Computed values

Within r²SCAN, Sc12Co6Si in Im-3 is found to have a principal component of the electric field gradient at the scandium site of -2.29 ×10²¹ V/m², a Sc-site field-gradient asymmetry parameter of 0.31, a size of the Sc NMR quadrupolar coupling CQ of 12.2 MHz, a highest Sc NQR frequency of 2.59 MHz, a principal component of the electric field gradient at the cobalt site of 5.97 ×10²¹ V/m² and a Co-site field-gradient asymmetry parameter of 0.63.
AlSiCN in P3m1 was studied in HSE06, where its bulk modulus calculated with the HSE06 hybrid functional equals 220 GPa, its G_HSE06 equals 156 GPa and its elastic modulus E at the HSE06 level equals 378 GPa.
Within r2SCAN with HSE06 band edges, Mg on Sc's site in Sc4In2O9 in P-3c1 (site 4d at 1/3 2/3 0.31) (remark: further charges may be stable) is found to have a number of unpaired electrons in the 0 charge state of 1 and a number of unpaired electrons in the -1 charge state of 0.00.
Within r2SCAN shifted to the HSE06 gap, ScTc2O8Cl in P-3m1 is found to have an ordinary-ray index of refraction at a wavelength of 589 nm of 2.29 and a nc(589 nm) of 2.27.